Computed values

r2SCAN+rVV10 run on copper selenite (CuSeO3) (C2/m, monoclinic) finished: modulus of rigidity = 18.2 GPa, Young's modulus (Y) = 46.7 GPa, Poisson ratio = 0.28, ρ = 4.60 g/cm3, bulk modulus = 28.9 GPa, universal anisotropic index = 3.1